Simulation summary

[DFT (r2SCAN)] Hf2Ta3Pt (space group R-3m): mean atomic volume = 19.1 Å³/atom
[BEEF-vdW] L21 Ni2VGa: net magnetic moment μ = 0.00 μB per atom
[r2SCAN with HSE06 band edges] Eu/Si(110) contact: electron barrier height = 0.583 eV, hole barrier height = 0.536 eV
[DFT (r2SCAN)] tetragonal La2PdCu3Al4 (space group P-4m2, tetragonal): spectral extent of optical hyperbolicity = 0.00 eV, average interband contribution to Im(ε) in the 800–2500 nm range = 34
[r2SCAN+rVV10] amorphous Si73Mg27 oxynitride with 73% N (remark: a learned potential made the glass): glass-limit thermal conductivity at 300 K from Cahill's formula = 1.5 W/m·K, high-temperature amorphous limit of thermal conductivity (Cahill–Pohl) = 2.1 W/m·K, compressional wave velocity = 8.80 km s⁻¹, shear sound velocity = 5.02 km s⁻¹
[Meep, on r2SCAN with the gap of HSE06] K4CdAs2 (space group R-3m): WGP ER (λ = 193 nm) = 8.5 dB, wire grid polarizer transmission (193 nm) = 21 %
[hybrid DFT (HSE06)] monoclinic Ca2MnNbO6 (space group P21/c, monoclinic): maximum magnitude of the atomic-sphere moment μ(Mn) = 3.29 μB
[PET-OMat-S (machine-learned potential)] orthorhombic Mg4NiRhFe2Sb4 (space group I222, orthorhombic): mean atomic volume = 19.0 Å³/atom
[hybrid DFT (HSE06)] rhombohedral In6IrO12 (space group R-3, rhombohedral): calculated energy gap = 1.88 eV
[dielectric-dependent PBE0] Zr0.6La0.4O1.8/4H-SiC stack (remark: a learned potential made the glass): calculated band gap of the dielectric = 5.532 eV
[DFT (r2SCAN)] Nb6RhPd (space group Pm-3), (111) surface: specific surface energy = 2.55 J/m²
[DFT (r2SCAN)] MoSi2-type Zr2Pd (space group I4/mmm, tetragonal) (remark: metallic, and in good metals electrons carry most of the heat): Wiedemann–Franz estimate of κe at T = 300 K = 35 W/m·K, K/G = 2.59, longitudinal sound velocity vL = 4.96 km s⁻¹, transverse acoustic velocity = 2.51 km s⁻¹, average sound velocity = 2.81 km s⁻¹, θD = 308 K, minimum lattice contribution to the thermal conductivity = 0.75 W/m·K
[DFT (r2SCAN)] PaCoGeH (space group P-6m2): unscreened plasma frequency = 2.10 eV, vF,rms = 2.70 ×10⁵ m/s, ρ0λ product = 30.3 ×10⁻¹⁶ Ω m², lowest free-carrier plasma energy = 1.73 eV, largest intraband plasma frequency = 2.70 eV, figure of merit ρλ along the optimal transport axis = 19.0 ×10⁻¹⁶ Ω m²
[DFT (r2SCAN)] Ba8Zn2Ga (space group C2/m): zinc site moment = 0.14 μB, gallium site moment = 0.31 μB
[r2SCAN shifted to the HSE06 gap] SrCaCu(PO4)2 (space group P-1): direct absorption onset at α = 1 μm⁻¹ = 4.22 eV, calculated absorption onset relative to the band gap = 0.00 eV, direct absorption onset at α = 10 μm⁻¹ = 4.89 eV, α at 589 nm (direct transitions only) = 0.00 per μm, ideal solar conversion efficiency of a 0.5 micron thick PV cell without phonon-assisted absorption = 0.0 %
[DFT (r2SCAN)] orthorhombic MnAu2 (space group Cmcm, orthorhombic): principal EFG component Vzz at the Mn site = 0.74 ×10²¹ V/m², EFG asymmetry parameter η at the Mn site = 0.86, magnitude of the Mn quadrupole coupling constant = 5.94 MHz, highest NQR transition frequency for Mn = 1.61 MHz
[r2SCAN shifted to the HSE06 gap] cubic Cs2PbHgF6 (space group Fm-3m, cubic): direct absorption onset at α = 10 μm⁻¹ = 4.29 eV, α at 589 nm (direct transitions only) = 0.00 per μm, ideal solar conversion efficiency of a 0.5 micron thick PV cell without phonon-assisted absorption = 0.0 %
[DFT (r2SCAN)] triclinic KAsP2S6 (space group P1, triclinic): mean atomic volume = 27.7 Å³/atom
[DFT (r2SCAN)] tetragonal Ti2Zn3 (space group I4/mmm, tetragonal): spectral extent of optical hyperbolicity = 0.00 eV, average interband contribution to Im(ε) in the 800–2500 nm range = 27
[hybrid DFT (HSE06)] tetragonal NbO(AsO4) (space group P4/n, tetragonal), interstitial As (As_i): transition level ε(5+/3+) measured from the VBM = 2.46 eV, transition level ε(5+/3+) measured down from the CBM = 2.38 eV, transition level ε(3+/+) measured from the VBM = 3.57 eV, transition level ε(3+/+) measured down from the CBM = 1.26 eV
[r2SCAN+rVV10] C12H8O2N4 (space group C2/m): occupation n_2p per N atom = 3.2, VBM-referenced center of mass of the occupied N 2p partial DOS = -4.70 eV
[DFT (r2SCAN)] La12Co6Ga (space group Im-3) (remark: the magnetic order is undecided): site magnetic moment (max.) = 0.98 μB, saturation magnetisation μ_0M_s = 0.02 T, magnitude of the spin polarization at the Fermi level = 8 %, energy of the lowest non-ferromagnetic order relative to the ferromagnetic state = -16 meV per magnetic atom
[DFT (PBEsol)] hexagonal Zr2SbP (space group P63/mmc, hexagonal): ab-plane electron-phonon resistivity at 300 K = 26.78 μΩ-cm, phonon resistivity ρph parallel to c at T = 300 K = 27.15 μΩ-cm, λep = 0.140, mean free path le of conduction electrons at 300 K = 16.14 nm
[SevenNet-0 (machine-learned potential)] rhombohedral GdRhH6 (space group R-3m, rhombohedral): polycrystalline shear modulus in the Voigt-Reuss-Hill approximation = 18.05 GPa, VRH Young's modulus = 49.51 GPa, elastic constant C11 = 90.18 GPa, elastic constant C12 = 56.53 GPa, elastic constant C13 = 44.48 GPa, elastic constant C33 = 104.9 GPa